Calculated properties

Formula  Space group  System  Functional  Volume [Å³/atom]
Al2As2Ga3P3  Imm2  -  HSE06  21.4
Al2As3Ga  P3m1  +3.6% isotropic strain within the (0001) plane  PET-OMat-S+D3(BJ) (machine-learned potential)  24.1
Cu2Pt  I41/amd  -  r2SCAN+rVV10  12.7
Ag3Se4Ti  P-43m  -  r2SCAN+rVV10  29.1